Calculated properties

formula	space group	functional	average energy of a set of vacancies [eV]
Co$_{2}$ZnSi	P4/mmm	PBEsol	1.29
Ca$_{2}$CuSi$_{3}$	P6/mmm	r²SCAN	1.96
XA-type Fe$_{2}$CoSi	-	r²SCAN	1.07
Y$_{11}$Ni$_{4}$Zn$_{9}$	Cmmm	r²SCAN	0.89
HfPt5Al	P4/mmm	r²SCAN	1.69
Ti5Si3	P63/mcm	PBEsol	2.62
Ho$_{2}$ScRu$_{2}$Si$_{3}$	Cmcm	r²SCAN	2.60
Sc$_{8}$Co$_{12}$ZnSi$_{3}$	P$\bar{3}$m1	r²SCAN	1.85